cubic NiBe3 (Fm-3m) / r²SCAN / unit-cell volume (Z = 4): 133.6 Å³
orthorhombic MoIr2Si3 (Pmc21) / r²SCAN / unit-cell volume (12 atoms): 173.5 Å³
La2RuGa2Ge4 (I4/mmm) / r²SCAN / unit-cell volume (18 atoms): 360.0 Å³
Ag7Bi3 (C2/m) / SevenNet-0 (machine-learned potential) / unit-cell volume (20 atoms): 447.9 Å³